Crystal	Symmetry	Functional	Result
Ti2VSi2Ge	#65	PET-MAD-S 1.6 (machine-learned potential)	unit cell volume (Z = 2) 172.2 Å³; volume per atom 14.35 Å³
ScGaAl4N6	#8	DFT (PBEsol)	unit cell volume (Z = 2) 268.7 Å³
Mo3NiB3	#63	r2SCAN+rVV10	unit cell volume 285.3 Å³; number of formula units Z 4
InGaN2	#65	DFT (PBEsol)	conventional cell volume 183.6 Å³; number of formula units Z 4
Cu2GeTeS2	Imm2	r2SCAN+rVV10	unit cell volume (Z = 2) 247.0 Å³
Cu2Se	#166	PBEsol+D3(BJ)	cell volume V (hexagonal axes) 329.9 Å³; number of atoms in the cell 18; volume per atom 18.33 Å³
CsAuSe	#63	HSEsol	unit cell volume (Z = 4) 426.5 Å³
CuPt-ordered InAlP2	R3m	r2SCAN+D3(BJ)	unit cell volume (hexagonal axes) 272.8 Å³; number of atoms in the cell 12
Cd2SnSe4	#74	r2SCAN+rVV10	volume of the unit cell (28 atoms) 740.0 Å³
Cu13Be3Ge2	P-6m2	DFT (r2SCAN)	unit cell volume 204.3 Å³; number of atoms in the cell 18; volume per atom 11.35 Å³
Ba3OsSb2O6	#164	DFT (PBEsol)	cell volume V 200.7 Å³; number of atoms in the cell 12
Mn2CSb	#194	DFT (PBEsol)	unit-cell volume 101.0 Å³; number of formula units Z 2; volume per atom 12.63 Å³
Rb2Cu2Cl3Br3	#8	DFT (PBEsol)	volume of the unit cell 514.2 Å³; number of formula units Z 2
Cs2LuGaO4	#1	r2SCANh	volume of the unit cell 523.9 Å³; number of atoms in the cell 24
Tl2SbBi	#123	DFT (LDA)	volume of the conventional unit cell 114.7 Å³; number of formula units Z 1; volume per atom 28.67 Å³
Mg16S15Br	I-43m	DFT (PBEsol)	conventional cell volume 1473 Å³; number of formula units Z 2